Computed values

We ran r2SCAN meta-GGA on Li₄Sc₃InS₈ (space group R3̄m, #166) and found that its unit cell volume (hexagonal axes, Z = 3) is 872.6 Å³.
We ran r2SCAN meta-GGA on ReZn (space group Pm-3m) and found that its volume of the conventional unit cell (2 atoms) is 27.51 Å³ and its volume per atom is 13.75 Å³.
We ran r2SCAN meta-GGA on Ni₅Co₂Ag₄ (space group Cm, #8) and found that its conventional cell volume (Z = 2) is 289.6 Å³.
When LaCoAl (space group C2/m, #12) is calculated with SevenNet-0 (machine-learned potential), the unit cell volume is 240.6 Å³, the number of atoms in the cell is 12 and the volume per atom is 20.05 Å³.
We ran DFT-LDA on CdHg₂ZnTe₄ (space group R3m, #160) and found that its volume of the unit cell (hexagonal axes) is 764.5 Å³ and its number of formula units Z is 3.
We ran r2SCAN+U on Sr₂CrVO₆ (space group P4/mmm, #123) and found that its unit cell volume (10 atoms) is 113.1 Å³.
We ran r2SCAN meta-GGA on FeRuP (space group Pnma, #62) and found that its volume of the unit cell is 141.6 Å³ and its number of formula units Z is 4.
We ran r2SCAN meta-GGA on Fe11Si5 (space group Pm-3m) and found that its volume of the conventional unit cell is 169.6 Å³, its number of formula units Z is 1 and its volume per atom is 10.60 Å³.
We ran DFT-LDA on YTaC₂ (space group R3̄m, #166) and found that its volume of the conventional unit cell (hexagonal axes) is 151.1 Å³ and its number of formula units Z is 3.
When RbBiS₂ (space group R3m, #160) is calculated with HSE06 hybrid DFT, the volume of the unit cell (hexagonal axes, Z = 3) is 346.5 Å³.
We ran SCAN on TmAu₂ (space group I4/mmm, #139) and found that its cell volume (6 atoms) is 117.2 Å³.
We ran r2SCAN+U on Ba₂CrTcO₆ (space group R3̄m, #166) and found that its volume of the unit cell (hexagonal axes, Z = 6) is 801.0 Å³.
When Cs2MoBr2Cl4 (space group I4/mmm) is calculated with r2SCAN+U+rVV10, the volume of the unit cell is 560.5 Å³ and the number of atoms in the cell is 18.
We ran DFT (PBEsol) on NaGe₅ (space group P4̄2₁m, #113) and found that its unit cell volume (12 atoms) is 245.0 Å³.
We ran DFT (PBE) on ScZr3Si4 (space group Imm2) and found that its conventional cell volume (Z = 2) is 284.0 Å³ and its volume per atom is 17.75 Å³.
We ran r2SCAN meta-GGA on Cd₅Se₄Te (space group R3m, #160) and found that its unit-cell volume (hexagonal axes, 30 atoms) is 901.9 Å³ and its volume per atom is 30.06 Å³.